Simulation summary

1. monazite praseodymium phosphate, T/K = 600: r2SCAN meta-GGA cubic forces at classical thermal displacements percent of harmonic 18, four phonon percent of heat carrying phonons scattering 14, tunnelling percent of conductivity 22
2. Mg2VF6 (P42/mnm), at 600 K: r2SCAN+U cubic forces at classical thermal displacements percent of harmonic 27, four phonon percent of heat carrying phonons scattering 16, tunnelling percent of conductivity 14
3. ZnMo2O4 (Fd-3m), at 600 K: r2SCAN+U cubic forces at classical thermal displacements percent of harmonic 23, four phonon percent of heat carrying phonons scattering 23, tunnelling percent of conductivity 4
4. chalcopyrite InAlAs2 (I-42d), at 300 K: r2SCAN+rVV10 cubic forces at classical thermal displacements percent of harmonic 17, four phonon percent of heat carrying phonons scattering 13, tunnelling percent of conductivity 1
5. tetragonal yttrium oxychloride, T/K = 300: r2SCAN meta-GGA cubic forces at classical thermal displacements percent of harmonic 13, four phonon percent of heat carrying phonons scattering 12, tunnelling percent of conductivity 3
6. Cs2IrTe3O12 (C2/m), T/K = 300: r2SCAN meta-GGA cubic forces at classical thermal displacements percent of harmonic 15, four phonon percent of heat carrying phonons scattering 16, tunnelling percent of conductivity 9
7. MgNiGe2O6 (C2/c), T/K = 600: r2SCAN+U cubic forces at classical thermal displacements percent of harmonic 22, four phonon percent of heat carrying phonons scattering 10, tunnelling percent of conductivity 18
8. Sr4SnTe5 (I4), T/K = 300: r2SCAN+rVV10 cubic forces at classical thermal displacements percent of harmonic 22, four phonon percent of heat carrying phonons scattering 21, tunnelling percent of conductivity 8
9. aluminogermanate sodalite Li4Al3Ge3O12I, T/K = 600: r2SCAN meta-GGA cubic forces at classical thermal displacements percent of harmonic 22, four phonon percent of heat carrying phonons scattering 13, tunnelling percent of conductivity 21
10. orthorhombic perovskite samarium scandate, T/K = 300: r2SCAN meta-GGA cubic forces at classical thermal displacements percent of harmonic 14, four phonon percent of heat carrying phonons scattering 12, tunnelling percent of conductivity 10
11. NiPdS4 (C2/c), T/K = 300: r2SCAN+rVV10 cubic forces at classical thermal displacements percent of harmonic 17, four phonon percent of heat carrying phonons scattering 10, tunnelling percent of conductivity 4
12. ZnInON (Pmc21), T/K = 300: r2SCAN meta-GGA cubic forces at classical thermal displacements percent of harmonic 19, four phonon percent of heat carrying phonons scattering 9, tunnelling percent of conductivity 1
13. LiNbO3-type lithium tantalate, T/K = 600: r2SCAN meta-GGA cubic forces at classical thermal displacements percent of harmonic 22, four phonon percent of heat carrying phonons scattering 14, tunnelling percent of conductivity 20
14. Nb2Ir2InSb (I-42d), T/K = 600: r2SCAN meta-GGA cubic forces at classical thermal displacements percent of harmonic 18, four phonon percent of heat carrying phonons scattering 7, tunnelling percent of conductivity 5
15. Gd3NiAlS7 (P63), at 600 K: r2SCAN meta-GGA cubic forces at classical thermal displacements percent of harmonic 24, four phonon percent of heat carrying phonons scattering 9, tunnelling percent of conductivity 25
16. CuInSiS4 (I-4), T/K = 600: r2SCAN meta-GGA cubic forces at classical thermal displacements percent of harmonic 26, four phonon percent of heat carrying phonons scattering 27, tunnelling percent of conductivity 4
17. Ba2Fe(BO3)2 (P-1), T/K = 300: r2SCAN+U cubic forces at classical thermal displacements percent of harmonic 15, four phonon percent of heat carrying phonons scattering 14, tunnelling percent of conductivity 12
18. AgCuPSe4 (I-4), T/K = 300: r2SCAN+rVV10 cubic forces at classical thermal displacements percent of harmonic 23, four phonon percent of heat carrying phonons scattering 27, tunnelling percent of conductivity 15